DFT results

We ran r2SCAN+rVV10 on NaAgCl4 (P21/c) and found that its unit cell volume (Z = 2) is 288.1 Å³.
When monoclinic Be₅Cu₁₂CaGe₆Se₂₄ (#5) is calculated with hybrid DFT (HSE06), the unit cell volume is 2027 Å³ and the number of atoms in the cell is 96.
We ran DFT (PBEsol) on cubic Fe₄TaCa (#216) and found that its unit cell volume (Z = 4) is 326.6 Å³ and its volume per atom is 13.61 Å³.
We ran DFT (r2SCAN) on tetragonal FeMgP (#129) and found that its unit cell volume (Z = 2) is 88.08 Å³.
When Hf6TaCo3C8 (P6/mmm) is calculated with DFT (PBE), the unit cell volume (18 atoms) is 196.7 Å³.
When monoclinic Al₂Ga₄N₄SbP (#8) is calculated with MACE-MPA-0 (machine-learned potential), the unit cell volume is 392.9 Å³ and the number of formula units Z is 2.
We ran DFT (r2SCAN) on tetragonal RuNi₂ScB (#123) and found that its unit cell volume (Z = 1) is 61.10 Å³.
When monoclinic FeNi₄O₅ (#12) is calculated with r2SCAN+U, the unit cell volume is 187.2 Å³, the number of formula units Z is 2 and the volume per atom is 9.360 Å³.
When orthorhombic Pd₂HfMg (#65) is calculated with hybrid DFT (HSE06), the unit cell volume (8 atoms) is 140.5 Å³ and the volume per atom is 17.57 Å³.
We ran DFT (PBEsol) on C54 TiGe2 (Fddd) and found that its unit cell volume is 371.7 Å³ and its number of atoms in the cell is 24.
We ran DFT (r2SCAN) on FeCoSi (Pnma) and found that its unit cell volume is 132.6 Å³ and its number of atoms in the cell is 12.
When monoclinic ZrHfS₄ (#7) is calculated with MACE-MPA-0 (machine-learned potential), the unit cell volume (12 atoms) is 242.7 Å³.
We ran PET-OMat-S (machine-learned potential) on tetragonal OsCs₃O₄ (#139) and found that its unit cell volume is 386.8 Å³, its number of formula units Z is 2 and its volume per atom is 24.18 Å³.
We ran hybrid DFT (HSE06) on CaInVF6 (P312) and found that its unit cell volume (Z = 1) is 165.8 Å³ and its volume per atom is 18.42 Å³.
When full-Heusler Ni₂MnSb is calculated with SevenNet-0 (machine-learned potential), the unit cell volume is 221.2 Å³, the number of atoms in the cell is 16 and the volume per atom is 13.83 Å³.
When triclinic Al₈CoBe₈Si₇N₂₄ (#1) is calculated with DFT (r2SCAN), the unit cell volume (48 atoms) is 436.8 Å³ and the volume per atom is 9.100 Å³.